At the GGA-PBEsol level, Zr3HfSi4 (space group Pmmm) shows a volume of the conventional unit cell of 138.8 Å³, a number of formula units Z of 1 and a volume per atom of 17.35 Å³.
At the GGA-PBE level, MgSr2Sb2 (space group Cmc21) shows a volume of the conventional unit cell of 691.6 Å³, a number of atoms in the cell of 20 and a volume per atom of 34.58 Å³.
At the r²SCAN+D4 level, Sc2C (space group P-3m1) shows a volume of the conventional unit cell (Z = 1) of 53.58 Å³ and a volume per atom of 17.86 Å³.
At the GGA-PBE level, Sn2PbSrO6 (space group I-42m) shows a volume of the conventional unit cell of 277.6 Å³, a number of formula units Z of 2 and a volume per atom of 13.88 Å³.
At the GGA-PBEsol level, GaInPSb (space group Pm) shows a volume of the conventional unit cell of 214.4 Å³, a number of formula units Z of 2 and a volume per atom of 26.81 Å³.
At the r²SCAN+rVV10 level, YSi2 (space group P6/mmm) shows a volume of the conventional unit cell (Z = 1) of 56.85 Å³ and a volume per atom of 18.95 Å³.
According to GGA-PBEsol, MoAg (space group Pmma) has a volume of the conventional unit cell (Z = 2) of 63.17 Å³.
At the r²SCANh level, ordered MgGa2SiSb0.125As3.875 (space group Cm) shows a volume of the conventional unit cell (128 atoms) of 2964 Å³.